First-principles data

Calculations on Sn2GePb5 (Pm) with DFT-r2SCAN yield a volume of the conventional unit cell of 302.3 Å³ and a number of formula units Z of 1.
With DFT-r2SCAN, we obtain for Rb2Zn2ThSeS4 (C2/m) a unit cell volume (20 atoms) of 560.2 Å³.
Calculations on Ta4WRu (P4/mmm) with DFT-r2SCAN yield a cell volume V of 100.8 Å³, a number of atoms in the cell of 6 and a volume per atom of 16.81 Å³.
Calculations on BaCaSn2O6 (Imm2) with DFT-r2SCAN yield a unit cell volume of 267.6 Å³ and a number of formula units Z of 2.
Calculations on TiPt2S2Se4 (C2/m) with HSE06+D3(BJ) yield a unit cell volume of 352.1 Å³ and a number of atoms in the cell of 18.
With DFT-r2SCAN, we obtain for spinel Y2CdSe4 (Fd-3m) a volume of the conventional unit cell (Z = 8) of 1615 Å³.
With PET-MAD-S 1.6 (machine-learned potential), we obtain for Cd5S3SeTe (Imm2) a unit-cell volume of 556.4 Å³, a number of atoms in the cell of 20 and a volume per atom of 27.82 Å³.
Calculations on Ti4NiGaN2 (P-6m2) with DFT-PBEsol yield a cell volume V of 96.88 Å³, a number of formula units Z of 1 and a volume per atom of 12.11 Å³.